DFT results

r2SCAN gives monoclinic K3 Mg3 Mn2 P8 Sb1 Zn7 (Cm, monoclinic) an energy of formation of -0.53 eV/atom.
HSE06 + spin-orbit coupling gives electrons in CdP2 (I4122) a highest power factor over relaxation time (300 K) of 4.7 ×10¹⁰ W/(m K² s), a highest power factor over relaxation time (600 K) of 16 ×10¹⁰ W/(m K² s) and a highest power factor over relaxation time (900 K) of 32 ×10¹⁰ W/(m K² s).
r2SCAN+rVV10 gives AuSb2S2 (P21/m) a nearest neighbours (Sb–S) of 2.46 Å and a nearest neighbours (Au–Sb) of 2.63 Å.
r2SCAN+rVV10 gives trigonal Bi1 Si1 Te3 (P3̄1m, trigonal) (temperature: 600 K) a cubic forces at classical thermal displacements percent of harmonic of 27, a four phonon percent of heat carrying phonons scattering of 14 and a tunnelling percent of conductivity of 8.